{"compound": "Ba₃₅ZnO₃₆", "space_group": "Cm", "method": "r²SCAN0", "net magnetic moment [μB per formula unit]": 0.00}
{"compound": "NaLi₃CdGe₂TeSe₆", "space_group": "Cc", "method": "r²SCAN+rVV10", "magnetic moment [μB per formula unit]": 0.00}
{"compound": "PtNi₄", "space_group": "R3̄m", "method": "rVV10", "remark": "another spin order may be lower", "magnetic moment [μB per formula unit]": 3.00}
{"compound": "MnGa2O4", "space_group": "I-4", "method": "HSE06", "remark": "other calculations of this phase find no net moment", "net moment per formula unit [μB]": 5.00}
{"compound": "RbIrSe₂", "space_group": "R3̄m", "method": "PBE", "magnetic moment [μB per formula unit]": 0.00}
{"compound": "LiZnAs", "space_group": "P4/nmm", "method": "r²SCAN+rVV10", "total magnetic moment per formula unit [μB]": 0.00}
{"compound": "Pt4Ga7", "space_group": "Fd-3m", "method": "r2SCAN", "net magnetic moment [μB/formula unit]": 0.00}
{"compound": "Ta₂VTe₂Se₄", "space_group": "P3m1", "method": "r²SCAN+rVV10", "total spin moment per formula unit [μB]": 2.62}